DFT results

| Compound | Symmetry | System | Theory | Surface energy σ [J/m^2] |
|---|---|---|---|---|
| Ra2GeO4 | Pnma, no. 62 | (101) face | r2SCAN | 0.7 |